Simulation summary

Zr2TiVAs2 (space group Immm) by r²SCAN => volume of the conventional unit cell 205.8 Å³, number of formula units Z 2, volume per atom 17.15 Å³
Sn2BeMgP4 (space group No. 82) by r²SCAN => cell volume V 357.0 Å³, number of atoms in the cell 16
GaFeMnNb (space group No. 215) by PBEsol => cell volume V (Z = 4) 203.3 Å³, volume per atom 12.71 Å³
ZrSiO4 (space group F-43m) by SevenNet-l3i5 (machine-learned potential) => cell volume V (24 atoms) 577.7 Å³
Ni3SnGe (space group Pnma) by r²SCAN => unit cell volume 275.2 Å³, number of formula units Z 4
InAuTe2 (space group No. 121) by r²SCAN => unit cell volume (Z = 4) 558.2 Å³, volume per atom 34.88 Å³
SnGe (space group No. 186) by WC => unit cell volume (4 atoms) 116.6 Å³
Hf12CdCa7O32 (space group No. 8) by r²SCAN => cell volume V (104 atoms) 1460 Å³
Li2TaNbO6 (space group Fm-3m) by PBE => volume of the unit cell 495.8 Å³, number of atoms in the cell 40
Rh6NbGe6 (space group No. 191) by PBEsol => volume of the unit cell (13 atoms) 194.6 Å³
calcium ferrite-type CaAl2O4 (space group Pnma) by r²SCAN => cell volume V (Z = 4) 263.2 Å³
Mn4W (space group No. 87) by PBEsol => unit cell volume 118.1 Å³, number of atoms in the cell 10
PtTiSi (space group No. 216) by PBEsol => conventional cell volume (12 atoms) 199.0 Å³
W3BaSe3 (space group No. 176) by r²SCAN => cell volume (Z = 2) 320.3 Å³
Li6B4O9 (space group P21/c) by r²SCAN => unit-cell volume (Z = 4) 703.0 Å³
La3Al (space group Pm-3m) by r2SCAN+D3(BJ) => volume of the unit cell (4 atoms) 120.9 Å³